First-principles data

Ga2Mg2SrN4 (Cm)
functional: r2SCAN
per cent change in a-axis length for a unit-cell volume change of 1 per cent: 0.34
relative change in lattice constant b (%) for a volume expansion of 1%: 0.31
percent expansion of the c axis for 1% volume expansion: 0.34

GaMg2CuS4 (I-42m)
functional: r2SCAN
per cent change in a-axis length for a unit-cell volume change of 1 per cent: 0.36
percent expansion of the c axis for 1% volume expansion: 0.29

calcium magnesium pyrophosphate (P-1)
functional: r2SCAN
per cent change in a-axis length for a unit-cell volume change of 1 per cent: 0.20
relative change in lattice constant b (%) for a volume expansion of 1%: 0.15
percent expansion of the c axis for 1% volume expansion: 0.69

FeK2P2O7 (P-421m)
functional: r²SCAN+U
per cent change in a-axis length for a unit-cell volume change of 1 per cent: 0.20
percent expansion of the c axis for 1% volume expansion: 0.61

Ba3MnO5 (I4/mcm)
functional: r²SCAN+U
per cent change in a-axis length for a unit-cell volume change of 1 per cent: 0.40
percent expansion of the c axis for 1% volume expansion: 0.20

η-manganese(II) nitride (I4/mmm)
functional: r2SCAN
per cent change in a-axis length for a unit-cell volume change of 1 per cent: 0.35
percent expansion of the c axis for 1% volume expansion: 0.29

potassium oxalate (Pbam)
functional: r2SCAN
per cent change in a-axis length for a unit-cell volume change of 1 per cent: 0.23
relative change in lattice constant b (%) for a volume expansion of 1%: 0.28
percent expansion of the c axis for 1% volume expansion: 0.49

K7TaS6O24 (R-3)
functional: r2SCAN
per cent change in a-axis length for a unit-cell volume change of 1 per cent: 0.28
percent expansion of the c axis for 1% volume expansion: 0.45

AlV3C2 (P63/mmc)
functional: r2SCAN
per cent change in a-axis length for a unit-cell volume change of 1 per cent: 0.33
percent expansion of the c axis for 1% volume expansion: 0.34

WSr2O5 (Pnma)
functional: r2SCAN
per cent change in a-axis length for a unit-cell volume change of 1 per cent: 0.47
relative change in lattice constant b (%) for a volume expansion of 1%: 0.28
percent expansion of the c axis for 1% volume expansion: 0.25

β-zinc pyrovanadate
functional: r2SCAN
per cent change in a-axis length for a unit-cell volume change of 1 per cent: 0.99
relative change in lattice constant b (%) for a volume expansion of 1%: 0.06
percent expansion of the c axis for 1% volume expansion: 0.23

D022 VAl3 (I4/mmm)
functional: r2SCAN
per cent change in a-axis length for a unit-cell volume change of 1 per cent: 0.33
percent expansion of the c axis for 1% volume expansion: 0.34